Simulation summary

## FrLuO2 in P63/mmc
PET-MAD-S 1.6 (machine-learned potential) results
frequency of the lowest Γ-point optical mode (negative values denote imaginary frequencies): 30.12 1/cm

## KAgTl2O2 in Cm
MACE-MPA-0 (machine-learned potential) results
frequency of the lowest Γ-point optical mode (negative values denote imaginary frequencies): 27.09 1/cm

## ZrNbAs in I4/mmm, biaxial ε_∥ = -1.6%, (001) plane
HSE06 results
frequency of the lowest Γ-point optical mode (negative values denote imaginary frequencies): 118.2 1/cm

## Cu2InBSe4 in I-4
r²SCAN results
frequency of the lowest Γ-point optical mode (negative values denote imaginary frequencies): 59.83 1/cm

## Zr2GaC in R3m
PET-OMat-S (machine-learned potential) results
frequency of the lowest Γ-point optical mode (negative values denote imaginary frequencies): 89.64 1/cm

## Ga2GeSe in I-42d, pressurized to 6 GPa
r²SCAN results
frequency of the lowest Γ-point optical mode (negative values denote imaginary frequencies): 60.78 1/cm

## Ag2PbCdCl6 in R3
MACE-MPA-0 (machine-learned potential) results
frequency of the lowest Γ-point optical mode (negative values denote imaginary frequencies): 30.70 1/cm

## K2CaCdBiSb in I212121
PBEsol results
frequency of the lowest Γ-point optical mode (negative values denote imaginary frequencies): 47.36 1/cm

## RbK4AuP2 in R-3m
LDA results
frequency of the lowest Γ-point optical mode (negative values denote imaginary frequencies): 45.75 1/cm

## SrCaNI in P63mc
PET-OMAD-S (machine-learned potential) results
frequency of the lowest Γ-point optical mode (negative values denote imaginary frequencies): 47.08 1/cm
mean κ_lat (T = 300 K): 2.530 W/mK
basal-plane (⊥ c) lattice thermal conductivity at T = 300 K: 3.043 W/mK
lattice thermal conductivity κ_L along c at 300 K: 1.503 W/mK
directionally averaged lattice thermal conductivity at 300 K without isotope scattering: 2.534 W/mK

## TiCoSi in P4/nmm, at 5 GPa
BEEF-vdW results
frequency of the lowest Γ-point optical mode (negative values denote imaginary frequencies): 168.0 1/cm

## CsNaCd2P2 in P-3m1
PBEsol results
frequency of the lowest Γ-point optical mode (negative values denote imaginary frequencies): 50.36 1/cm

## NiSi2 (nickel disilicide) in Fm-3m
LDA results
frequency of the lowest Γ-point optical mode (negative values denote imaginary frequencies): 313.9 1/cm

## K2AgIrCl6 in P-3m1
HSE06 results
frequency of the lowest Γ-point optical mode (negative values denote imaginary frequencies): -37.86 1/cm

## LiHSe (lithium hydrogen selenide) in Cc, +1.6% uniaxial strain parallel to [001]
r²SCAN results
frequency of the lowest Γ-point optical mode (negative values denote imaginary frequencies): 78.90 1/cm

## H3OCl in R3m
SevenNet-0+D3(BJ) (machine-learned potential) results
frequency of the lowest Γ-point optical mode (negative values denote imaginary frequencies): 179.6 1/cm

## SrPbSn2O6 in Imm2
SevenNet-0+D3(BJ) (machine-learned potential) results
frequency of the lowest Γ-point optical mode (negative values denote imaginary frequencies): 54.87 1/cm

## Mg2CuGa3 in Pmm2
PBEsol results
frequency of the lowest Γ-point optical mode (negative values denote imaginary frequencies): 49.69 1/cm

## LiNbO2 in P63/mmc, +2% biaxial strain in the (10-10) plane
r²SCAN results
frequency of the lowest Γ-point optical mode (negative values denote imaginary frequencies): 60.12 1/cm
mean clamped-ion dielectric constant: 8.255
direction-averaged n(0): 2.873

## W3Mo in Cmmm
HSE06 results
frequency of the lowest Γ-point optical mode (negative values denote imaginary frequencies): 99.85 1/cm

## CdZn5O6 in C222
r²SCAN results
frequency of the lowest Γ-point optical mode (negative values denote imaginary frequencies): 86.33 1/cm
mean κ_lat (T = 300 K): 16.60 W/mK
directionally averaged lattice thermal conductivity at 300 K without isotope scattering: 17.66 W/mK

## ordered Hf0.5Ti0.5Mo in P4/mmm
HSE06 results
frequency of the lowest Γ-point optical mode (negative values denote imaginary frequencies): 103.9 1/cm

## Fr2TlInCl6 in Fm-3m
PBEsol+SOC results
frequency of the lowest Γ-point optical mode (negative values denote imaginary frequencies): -25.94 1/cm

## WC-type ruthenium monoboride, biaxial ε_∥ = +1%, (10-10) plane
PET-OMAD-S (machine-learned potential) results
frequency of the lowest Γ-point optical mode (negative values denote imaginary frequencies): 517.7 1/cm